Simulation summary

## Bi4S3SeTe2 (space group R3m)
HSE06+D3(BJ) results
unit cell volume (hexagonal axes): 824.0 Å³
number of atoms in the cell: 30

## Ag6SiSb (space group Pmm2)
PBEsol results
unit cell volume (Z = 1): 139.2 Å³

## MnRuSn (space group Cmcm)
r2SCAN results
unit cell volume: 199.8 Å³
number of formula units Z: 4

## KSm2AsS2 (space group P-3m1)
r²SCAN+rVV10 results
unit cell volume: 159.4 Å³
number of formula units Z: 1

## Cs2SnGeBr4Cl2 (space group Pmmm)
PBEsol results
unit cell volume: 341.5 Å³
number of formula units Z: 1

## IrCoNi2Al4 (space group I4mm)
r²SCAN-L results
unit cell volume: 195.7 Å³
number of atoms in the cell: 16

## In2AlP3 (space group P-3m1)
PBEsol results
unit cell volume (Z = 1): 113.1 Å³

## As2Sb2Se3Te3 (space group C2/m)
MACE-MPA-0 (machine-learned potential) results
unit cell volume: 611.4 Å³
number of atoms in the cell: 20

## GaSbNAs (space group Pmn21)
LDA results
unit cell volume: 152.3 Å³
number of formula units Z: 2

## Pd2RhAl (space group P4/mmm)
HSE06 results
unit cell volume (4 atoms): 56.52 Å³

## SrZnS2O8 (space group P-3m1)
PBEsol results
unit cell volume: 158.5 Å³
number of formula units Z: 1
volume per atom: 13.21 Å³

## Ba2SrAl2SnS9 (space group P-3m1)
r2SCAN results
unit cell volume (Z = 1): 341.3 Å³
volume per atom: 22.75 Å³

## Sb2Se2Te (space group R3m)
rev-vdW-DF2 results
unit cell volume (hexagonal axes, 15 atoms): 433.1 Å³

## NbZr2O6 (space group I4/mmm)
SevenNet-0 (machine-learned potential) results
unit cell volume: 199.7 Å³
number of atoms in the cell: 18

## CsCaBr2Cl (space group I4/mmm)
r²SCAN+rVV10 results
unit cell volume: 1372 Å³
number of atoms in the cell: 40

## TiVN2 (space group C2/m)
PBEsol results
unit cell volume: 142.9 Å³
number of atoms in the cell: 16

## Na2Cr2USe6 (space group C2/m)
r2SCAN results
unit cell volume: 533.3 Å³
number of atoms in the cell: 22

## Sc2Mn2CoNi3 (space group Fmmm)
SevenNet-l3i5 (machine-learned potential) results
remark: doubtful: it relaxed to a cell whose proportions differ from the given one's by over 8%
unit cell volume (Z = 4): 434.7 Å³

## Sc2W2BC2 (space group P1)
r2SCAN results
unit cell volume: 187.1 Å³
number of formula units Z: 2

## Sr2UPbO6 (space group Fm-3m)
r2SCAN results
unit cell volume (Z = 4): 696.4 Å³

## HfZrCN (space group P3m1)
PET-OMAD-S (machine-learned potential) results
unit cell volume: 48.19 Å³
number of atoms in the cell: 4

## Ca2CuF8 (space group C2/m)
PBEsol results
unit cell volume: 283.1 Å³
number of formula units Z: 2
volume per atom: 12.87 Å³

## fcc palladium
PBE results
unit cell volume (4 atoms): 61.03 Å³
volume per atom: 15.26 Å³

## scandium antimonide (ScSb) (space group P4/mmm)
OFR2 results
unit cell volume: 46.23 Å³
number of formula units Z: 1

## tetragonal lanthanum oxyfluoride
PBEsol results
unit cell volume: 95.11 Å³
number of atoms in the cell: 6

## LuSbO4 (space group P2/c)
PBEsol results
unit cell volume (12 atoms): 147.8 Å³

## A15 V3Sb
PBEsol results
unit cell volume: 115.6 Å³
number of atoms in the cell: 8

## AgCd (space group Pm-3m)
CHGNet 0.3.0 (machine-learned potential) results
unit cell volume (Z = 1): 39.12 Å³

## CsNaSb2S4 (space group P2/c)
r²SCAN+rVV10 results
unit cell volume: 468.6 Å³
number of formula units Z: 2
volume per atom: 29.29 Å³

## WPt2Co (space group Cmmm)
EAM (force field) results
unit cell volume (Z = 2): 117.1 Å³

## C4H6Cl10Si4 (space group P-1)
rVV10 results
unit cell volume (24 atoms): 438.0 Å³

## Sc5CuAs3 (space group P63/mcm)
PBE results
unit cell volume: 332.3 Å³
number of atoms in the cell: 18